{"compound": "GdCu₈Mg₃AlSi₃Te₄Se₁₂", "space_group": "Pm, No. 6", "method": "DFT (r2SCAN)", "remark": "the magnetic order is undecided", "highest magnetic moment on any atom [μB]": 6.98, "magnetisation μ0M [T]": 0.11, "energy advantage of parallel spin alignment over the best alternative arrangement [meV per magnetic atom]": -1}